Calculated properties

r²SCAN+U run on La2MgMnO6 [C2/m] finished: elastic constant (C46) = -35.2 GPa
hybrid DFT (HSE06) run on zinc substitution for indium at the TiN(001)/InP(001) interface, incorporated dose: 1.43x10^14 at/cm2 (remark: a nearly equal site gives another shift; an idealized interface; the same calculation in r2SCAN failed its lab check on Si and Ge) finished: energy relative to the main interface site (in place of In, in the interior of InP) = 0.73 eV, energy relative to the main interface site (in place of In, in the fourth atomic layer of InP) = 0.13 eV, energy relative to the main interface site (in place of In, in the second atomic layer of InP) = 0.00 eV
hybrid DFT (HSE06) run on Cs2Na3InO4 [P2_1/c] finished: calculated least direct gap = 3.67 eV
DFT (r2SCAN) run on Ni2In-type Zr2Al (11-20) finished: work function = 4.1 eV
DFT (r2SCAN) run on Y2ScAgN [P4/mmm] finished: field gradient Vzz (Y) = -10.1 ×10²¹ V/m², field gradient's asymmetry (Y) = 0.11, field gradient Vzz (Sc) = -11.5 ×10²¹ V/m², field gradient's asymmetry (Sc) = 0.00, quadrupole coupling size (Sc) = 61.3 MHz, highest NQR line (Sc) = 13.1 MHz
DFT (r2SCAN) run on amorphous Fe71B23Ge6 (remark: a learned potential made the glass) finished: harmonic heat capacity (100 K) = 0.231 J/(g K), harmonic heat capacity (150 K) = 0.329 J/(g K), harmonic heat capacity (200 K) = 0.390 J/(g K), harmonic heat capacity (250 K) = 0.429 J/(g K), harmonic heat capacity (300 K) = 0.454 J/(g K), harmonic heat capacity (400 K) = 0.485 J/(g K)
DFT (r2SCAN) run on SnOF2 [C2/c] finished: shear modulus = 42 GPa, Young's modulus = 94 GPa
MACE-MPA-0+D3(BJ) (machine-learned potential) run on YHOSe [P2_1/m], (001) in-plane biaxial strain of -3% finished: lowest optical phonon at the zone centre (negative if imaginary) = 81.10 cm⁻¹